First-principles data

Q: What does r²SCAN+D4 give for Hg<sub>3</sub>Se<sub>2</sub>Br<sub>2</sub> in I2<sub>1</sub>3?
A: The cell volume (Z = 4) is 828.5 Å³.

Q: What does LDA give for Cd<sub>3</sub>HgSe<sub>2</sub>Te<sub>2</sub> in P3m1?
A: The cell volume is 245.0 Å³ and the number of formula units Z is 1.

Task: estimate the r2SCAN result for CaMgPd in Pnma.
Answer: cell volume (12 atoms) 268.2 Å³

Task: estimate the optB88-vdW result for ScSnInC<sub>2</sub> in P-4m2.
Answer: cell volume 104.8 Å³, number of atoms in the cell 5 and volume per atom 20.97 Å³

Q: What does PBEsol give for ScRhAs in P-62m?
A: The cell volume (Z = 3) is 143.7 Å³.

Q: What does PET-MAD-S 1.6 (machine-learned potential) give for TaNb<sub>3</sub>Pd<sub>8</sub> in C2/m?
A: The cell volume is 374.1 Å³ and the number of atoms in the cell is 24.

Task: estimate the r2SCAN result for ZnPt<sub>2</sub>Si<sub>2</sub> in C2/m.
Answer: cell volume (Z = 2) 160.6 Å³

Q: What does r2SCAN give for V5Mo6Mn in Immm?
A: The cell volume is 338.6 Å³, the number of formula units Z is 2 and the volume per atom is 14.11 Å³.

Q: What does SevenNet-l3i5 (machine-learned potential) give for MgIr2Si in Fm-3m?
A: The cell volume is 219.9 Å³ and the number of atoms in the cell is 16.

Q: What does MACE-MPA-0 (machine-learned potential) give for GeSi<sub>5</sub> in C2/m?
A: The cell volume is 500.4 Å³, the number of atoms in the cell is 24 and the volume per atom is 20.85 Å³.

Q: What does PBEsol give for PtNiAl<sub>3</sub> in P3m1?
A: The cell volume is 74.02 Å³ and the number of atoms in the cell is 5.

Q: What does r2SCAN give for Ru4RhGa5 in P4/mmm?
A: The cell volume (Z = 1) is 134.8 Å³ and the volume per atom is 13.48 Å³.

Q: What does TM give for HfNi<sub>2</sub>Si<sub>2</sub> in I4/mmm?
A: The cell volume is 131.9 Å³, the number of formula units Z is 2 and the volume per atom is 13.19 Å³.

Q: What does LDA give for PtRh<sub>4</sub>Ti<sub>5</sub> in P4/mmm?
A: The cell volume is 143.8 Å³ and the number of atoms in the cell is 10.

Task: estimate the LDA result for Pb4ZnS4Se in R3m.
Answer: cell volume (hexagonal axes, Z = 3) 691.8 Å³ and volume per atom 23.06 Å³

Q: What does r2SCAN give for Cd<sub>2</sub>HgS<sub>2</sub>Se in Cmc2<sub>1</sub>?
A: The cell volume (24 atoms) is 641.7 Å³ and the volume per atom is 26.74 Å³.